We ran HSE06 + SOC on skippenite (Bi2TeSe2) (R-3m) and found that its undoped conductivity over relaxation time (a, 300 K) is 0.048 ×10¹⁸ per Ω m s, its undoped conductivity over relaxation time (a, 600 K) is 0.93 ×10¹⁸ per Ω m s, its undoped conductivity over relaxation time (a, 900 K) is 3.0 ×10¹⁸ per Ω m s, its undoped conductivity over relaxation time (c, 300 K) is 0.0057 ×10¹⁸ per Ω m s, its undoped conductivity over relaxation time (c, 600 K) is 0.12 ×10¹⁸ per Ω m s and its undoped conductivity over relaxation time (c, 900 K) is 0.46 ×10¹⁸ per Ω m s.